Computed values

Crystal	Space group	System	Method	Remark	Bulk modulus [GPa]
Ho2Au3Al4Si2	Cmmm	-	r2SCAN	-	115
Zr2P3S	P4mm, No. 99	-	r2SCAN	-	134
KAgHfTe3	P21/m, No. 11	-	r2SCAN	-	26
SrGe3	I4/mmm, No. 139	-	r2SCAN	-	50
Mg2AgZnGa	P21/m, No. 11	-	r2SCAN	-	65
Ca2CoIr3Ga4	P-4m2, No. 115	-	r2SCAN	-	115
Al3NiPt4	I4/mmm	-	EAM (force field)	doubtful: it relaxed to a cell whose proportions differ from the given one's by over 8%	206
Ti4AuC2	Cmcm, No. 63	-	r2SCAN	-	191
Ba3BiAs	P21/c, No. 14	-	r2SCAN+rVV10	-	25
In6Ga2N	Fm-3m, No. 225	on the lattice of Sc6Ga2N	r2SCAN	-	113
KRhSe2	R3m, No. 160	-	PET-OMAD-S (machine-learned potential)	-	56
La2Rh7	R-3m, No. 166	-	r2SCAN	-	165